First-principles data

| compound | symmetry | case | functional | remark | result | observed |
|---|---|---|---|---|---|---|
| BaY | P63/mmc | - | r2SCAN | - | formation energy 0.32 eV per atom | - |
| La2FeGa2Ge4 | I4/mmm | - | r2SCAN | - | elastic constant (C11) 131 GPa; elastic constant (C12) 48.5 GPa; elastic constant (C13) 50.0 GPa; elastic constant (C33) 130 GPa; elastic constant (C44) 36.6 GPa; elastic constant (C66) 37.8 GPa | - |
| Ag(IO3)2 | P21 | - | r2SCAN | - | formation energy -0.24 eV per atom | - |
| RbTl2In3F12 | R-3m | - | r2SCAN | - | electron density of states mass 0.69 m_e; effective density of conduction states at 300 K 1.4e+19 per cm³; distance to the next conduction band 1.68 eV; hole mass 24 m_e; hole density of states mass 22 m_e; effective density of valence states at 300 K 2.6e+21 per cm³ | - |
| ScAgGa | P-6m2 | - | HSE06 | - | elastic constant C13 47.41 GPa; elastic constant C33 121.8 GPa; elastic constant C44 45.94 GPa; Poisson's ratio (Hill average) 0.254; longitudinal speed of sound in a polycrystal 4.913 km/s; transverse speed of sound in a polycrystal 2.820 km/s | - |
| Y6PdBr10 | P-1 | - | r2SCAN+rVV10 | - | electrons per atom (filled shells, Y 4d) 1.8; band centre from the valence band top (filled shells, Y 4d) -3.10 eV; electrons per atom (filled shells, Pd 4d) 8.9; band centre from the valence band top (filled shells, Pd 4d) -4.02 eV; electrons per atom (filled shells, Br 4p) 5.4; band centre from the valence band top (filled shells, Br 4p) -5.28 eV | - |
| Rb6HgSe4 | P63mc | - | r2SCAN+rVV10 shifted to the HSE06 gap | - | refractive index at 589 nm (across c) 2.25; refractive index at 589 nm (along c) 2.27 | - |
| tetragonal BaTiO3 | P4mm | O vacancy, site 1b at 0.5 0.5 0.04 | DD-RSH-CAM | further charges may be stable; By its imaginary polar vibration the perfect crystal would distort at 0 K, and these numbers are for the undistorted form | zero phonon line (hole capture at charge +1) 3.15 eV; relaxation energy (hole capture at charge +1) 1.04 eV; mean phonon energy (hole capture at charge +1) 89 meV; lower bound on the Huang Rhys factor (hole capture at charge +1) 11.7; classical barrier to nonradiative capture (hole capture at charge +1) 1.08 eV; emission peak if radiative (hole capture at charge +1) 2.11 eV | - |
| Hf6Ni16Si7 | Fm-3m | - | r2SCAN | - | volume 12.5 Å³ per atom | - |
| Cu3Si | I4/mmm | (101)-oriented surface, outermost layer Cu, subsurface Cu and Si and, on the other side, outermost layer Cu, subsurface Si | r2SCAN | - | mean surface energy 1.60 J/m²; mean tensile surface stress averaged over directions 0.9 N/m | - |
| RbMgZnCl5 | C2/c | - | r2SCAN+rVV10 | - | quadrupole coupling size (Mg) 7.92 MHz; highest NQR line (Mg) 2.23 MHz; field gradient Vzz (Zn) -1.19 ×10²¹ V/m²; field gradient's asymmetry (Zn) 0.64; quadrupole coupling size (Zn) 3.51 MHz; highest NQR line (Zn) 0.987 MHz | - |
| ZnAl2S4 | Fd-3m | - | HSE06 | - | calculated band gap 3.43 eV | band gap = 3.42 eV (spinel) |
| Rb2LiRhBr6 | P-3m1 | +3% uniaxial strain along [11-20] | r2SCAN | - | lowest optical phonon at the zone centre (negative if imaginary) 21.17 cm⁻¹; mean electronic relative permittivity 3.368; long-wavelength refractive index (mean over directions) 1.835 | - |
| SrLaCuSi3 | Fmmm | - | r2SCAN | - | electrons per atom (filled shells, La 5d) 2.3; band centre from the Fermi level (filled shells, La 5d) -2.37 eV; electrons per atom (filled shells, La 4f) 0.2; band centre from the Fermi level (filled shells, La 4f) -1.96 eV; electrons per atom (filled shells, Cu 3d) 9.7; band centre from the Fermi level (filled shells, Cu 3d) -3.62 eV | - |
| wolframite-type MgMoO4 | - | gadolinium incorporated on the magnesium sublattice (Gd_Mg) | r2SCAN with HSE06 band edges | further charges may be stable; 4f levels left out | transition level below conduction band (+1/0) 0.77 eV | - |
| SrTb2O4 | Pnma | - | r2SCAN | - | shear modulus 66.5 GPa; Young's modulus 168 GPa; Poisson ratio 0.26; density 7.53 g/cm³; hydrostatic bulk modulus 112 GPa; universal anisotropy index 0.25 | - |
| Ca2Rh3Li | R-3m | - | r2SCAN | - | formation energy -0.37 eV per atom | - |
| Cs2TcCl2F4 | C2/m | - | r2SCAN+rVV10 | - | mean Bader charge (Cs) 0.91 e; mean Bader charge (Tc) 2.18 e; mean Bader charge (Cl) -0.59 e; mean Bader charge (F) -0.71 e | - |
| NaEuAs2O7 | C2 | - | r2SCAN | - | energy above hull 27 meV/atom; cohesive energy 4.60 eV/atom; density 4.43 g/cm³ | - |
| Ba2CaPt4Sb3 | P-4m2 | - | r2SCAN+rVV10 | - | states at Fermi level with spin-orbit coupling 0.44 per eV per atom | - |
| CaLa2Bi2 | I4/mmm | - | r2SCAN | - | formation energy -1.05 eV per atom | - |
| C5H10CuO6 | P21 | - | r2SCAN+rVV10 | - | elastic constant (C11) 68.7 GPa; elastic constant (C12) 20.4 GPa; elastic constant (C13) 16.8 GPa; elastic constant (C22) 32.4 GPa; elastic constant (C23) 15.2 GPa; elastic constant (C33) 46.5 GPa | - |
| InNb4O6 | P4/mmm | - | G0W0@r2SCAN | - | narrowing of the bands at the Fermi level by G0W0 from r2SCAN -2 %; occupied bandwidth by G0W0 from r2SCAN 8.76 eV; quasiparticle weight Z at the Fermi level by G0W0 from r2SCAN 0.67 | - |
| YCu3Cr4O12 | Im-3 | - | r2SCAN+U | - | shear modulus 124 GPa; Young's modulus 316 GPa | - |
| LaIrAl6 | P4/mmm | zirconium incorporated on the lanthanum sublattice (Zr_La), 1 in 4 | mBEEF | - | density of states within about 0.4 eV of the Fermi level 0.309 states/eV per atom | - |
| BaInSn4 | Immm | - | r2SCAN | - | unscreened plasma energy of free electrons 4.39 eV; least unscreened plasma energy over polarisations 2.86 eV; lowest plasmon 11.69 eV; plasmonic quality −ε1/ε2 at 633 nm 0.50; sunlight absorbed by an opaque piece 31 %; daylight through a 10 nm film 19 % | - |
| B-Ta2O5 | - | palladium interstitial defect (Pd_i) | HSE06 | further charges may be stable | transition level above valence band (+1/0) 2.96 eV; transition level below conduction band (+1/0) 1.74 eV | - |
| In5GaP2Sb4 | Pmm2 | magnesium incorporated on the indium sublattice (Mg_In) (site 4 of 5), 1 in 10 | r2SCAN | doubtful | net spin moment of the cell 0.254 μB; largest spin moment on one atom 0.055 μB | - |
| Ir8Pd | I4/mmm | - | r2SCAN | - | states at Fermi level with spin-orbit coupling 1.04 per eV per atom | - |
| HfTaAl4 | F-43m | - | PET-MAD-S 1.6 (machine-learned potential) | - | volume 16.1 Å³ per atom | - |
| CaMg2Al2N4 | Cm | - | r2SCAN | - | rms displacement at 298 K (Ca, a) 0.082 Å; rms displacement at 298 K (Ca, b) 0.085 Å; rms displacement at 298 K (Ca, c) 0.076 Å; rms displacement at 298 K (Mg, a) 0.074 Å; rms displacement at 298 K (Mg, b) 0.066 Å; rms displacement at 298 K (Mg, c) 0.074 Å | - |
| YRh4Ga2Al | R-3m | (01-18)-oriented surface, outermost layer Rh, subsurface YRh2Ga2Al | r2SCAN | - | surface energy 1.56 J/m² | - |